YZrPt₆ (space group P4/mmm)
functional: DFT-r2SCAN
mean Bader atomic volume of yttrium: 12.2 Å³
mean Bader atomic volume of zirconium: 11.4 Å³
mean Bader atomic volume of platinum: 18.3 Å³

TaNb (space group Fd-3m)
functional: DFT-r2SCAN
mean Bader atomic volume of tantalum: 19.0 Å³
mean Bader atomic volume of niobium: 17.1 Å³

CsRbPtH₂ (space group R3m)
functional: r2SCAN+rVV10
mean Bader atomic volume of cesium: 39.6 Å³
mean Bader atomic volume of rubidium: 30.6 Å³
mean Bader atomic volume of platinum: 37.3 Å³
mean Bader atomic volume of hydrogen: 12.1 Å³

CeCu2NpO2S2 (space group P4mm)
functional: DFT-r2SCAN
mean Bader atomic volume of cerium: 18.1 Å³
mean Bader atomic volume of copper: 12.4 Å³
mean Bader atomic volume of neptunium: 18.9 Å³
mean Bader atomic volume of oxygen: 12.0 Å³
mean Bader atomic volume of sulfur: 21.8 Å³

Y₂PdZn₃Al₄ (space group P4̄m2)
functional: DFT-r2SCAN
mean Bader atomic volume of yttrium: 16.7 Å³
mean Bader atomic volume of palladium: 26.9 Å³
mean Bader atomic volume of zinc: 24.0 Å³
mean Bader atomic volume of aluminum: 12.6 Å³

Ag₈In₄Ga (space group Pmm2)
functional: DFT-r2SCAN
mean Bader atomic volume of silver: 19.3 Å³
mean Bader atomic volume of indium: 20.9 Å³
mean Bader atomic volume of gallium: 18.0 Å³

TiCo₃Ga₂ (space group P3̄m1)
functional: DFT-r2SCAN
mean Bader atomic volume of titanium: 9.1 Å³
mean Bader atomic volume of cobalt: 12.9 Å³
mean Bader atomic volume of gallium: 12.3 Å³

Sc₆Zn₃Al (space group P2₁/m)
functional: DFT-r2SCAN
mean Bader atomic volume of scandium: 13.7 Å³
mean Bader atomic volume of zinc: 28.1 Å³
mean Bader atomic volume of aluminum: 32.9 Å³